Calculated properties

Mn2ZrS4 (P4_122, no. 91) by r2SCAN+rVV10 → unit cell volume 578.2 Å³, number of atoms in the cell 28